LaI2Cl (Cmcm) | r²SCAN+rVV10 | volume of the conventional unit cell: 581.4 Å³ | number of formula units Z: 4 | volume per atom: 36.34 Å³
Ni3P-type Ta3Ge | HSE | unit cell volume: 552.5 Å³ | number of formula units Z: 8 | volume per atom: 17.27 Å³
PtRu5 (P-3m1) | MACE-MPA-0 (machine-learned potential) | unit-cell volume: 85.77 Å³ | number of formula units Z: 1
SrYSe2F (P4/nmm) | r²SCAN | conventional cell volume (Z = 2): 242.9 Å³
Ag2 Au3 Bi1 In2 (Fmmm) | HSE | unit cell volume: 1315 Å³ | number of atoms in the cell: 64
Pb4MgS2Se3 (R-3m) | GGA-PBEsol | cell volume (hexagonal axes, 30 atoms): 771.2 Å³
Ba1 Rb1 Sb1 (P63/mmc) | AM05 | cell volume (Z = 2): 237.7 Å³
Se4 Yb2 Zn1 (Fd-3m) | r²SCAN | volume of the conventional unit cell: 1462 Å³ | number of formula units Z: 8
WCu3Al2 (P63/mmc) | HSE | unit-cell volume (12 atoms): 160.9 Å³
Ge3 Se3 Sn1 Te1 (Pm) | rVV10 | volume of the unit cell (8 atoms): 219.1 Å³
Mg1 Nb2 O9 Pb3 (Cmmm) | r²SCAN | volume of the unit cell (30 atoms): 394.2 Å³
Ca1 O6 Sr2 Te1 (C2/m) | r²SCAN | conventional cell volume (Z = 2): 279.0 Å³ | volume per atom: 13.95 Å³
Pt1 Ta5 (Cmmm) | GGA-PBEsol | volume of the unit cell (Z = 2): 204.8 Å³
Cu1 Ni35 Pd6 Ta14 (Pm) | r²SCAN | cell volume: 702.8 Å³ | number of atoms in the cell: 56 | volume per atom: 12.55 Å³
K3CuF5 (C2/c) | r²SCAN | unit cell volume: 582.8 Å³ | number of atoms in the cell: 36
As1 Au1 Na2 (Cmcm) | r²SCAN+rVV10 | volume of the conventional unit cell: 351.5 Å³ | number of formula units Z: 4 | volume per atom: 21.97 Å³
Te2 Ti3 (I4/mmm) | r²SCAN+rVV10 | unit cell volume: 220.5 Å³ | number of formula units Z: 2
S1 Sn1 Te1 (P63mc) | rVV10 | unit cell volume: 166.5 Å³ | number of formula units Z: 2
rock salt CaO | r²SCAN | conventional cell volume (Z = 4): 110.2 Å³
K3 Lu3 S2 Se4 (C2/m) | PET-MAD-S 1.6 (machine-learned potential) | unit cell volume: 649.6 Å³ | number of atoms in the cell: 24
N2 V1 W1 (P-3m1) | MACE-MPA-0 (machine-learned potential) | conventional cell volume: 38.10 Å³ | number of atoms in the cell: 4 | volume per atom: 9.524 Å³
O6 Ru1 Y2 (P21/c) | r²SCAN | volume of the conventional unit cell (18 atoms): 230.2 Å³ | volume per atom: 12.79 Å³
O6 Pb2 Sn1 Ti1 (P4/mmm) | PBEsol+U | unit cell volume (Z = 1): 129.0 Å³ | volume per atom: 12.90 Å³
AlGeTe3 (P-3m1) | r²SCAN+D4 | conventional cell volume (Z = 2): 306.4 Å³
Cu1 Na2 O4 Pd2 (Cm) | r²SCAN | unit cell volume: 424.8 Å³ | number of formula units Z: 4
Al4 Pt1 Sc2 Si2 (I4/mmm) | GGA-PBEsol | volume of the unit cell: 311.3 Å³ | number of formula units Z: 2
Ge1 Pt4 Si2 Sn1 Sr2 (P-4m2) | r²SCAN | cell volume V: 197.6 Å³ | number of atoms in the cell: 10
Be1 Pt1 Si3 (Cm) | r²SCAN | unit cell volume: 155.8 Å³ | number of atoms in the cell: 10
S2 Te1 (C2) | HSE06+D3 | unit cell volume: 177.6 Å³ | number of formula units Z: 2
As1 Cu1 S2 Sc2 (I-4m2) | GGA-PBEsol | conventional cell volume: 270.5 Å³ | number of atoms in the cell: 12
YScCSe (P-3m1) | r²SCAN | unit cell volume (8 atoms): 146.6 Å³
Ag2 Er1 S4 Tb1 (Cmm2) | r²SCAN | volume of the conventional unit cell: 346.9 Å³ | number of atoms in the cell: 16